Task: estimate the r²SCAN result for Sr2RhHfO6 (space group C2/m, #12).
Answer: electrons per atom (filled shells, Rh 4d) 6.9, band centre from the Fermi level (filled shells, Rh 4d) -3.47 eV, electrons per atom (filled shells, Hf 5d) 1.9, band centre from the Fermi level (filled shells, Hf 5d) -4.18 eV, electrons per atom (filled shells, O 2p) 5.0 and band centre from the Fermi level (filled shells, O 2p) -3.32 eV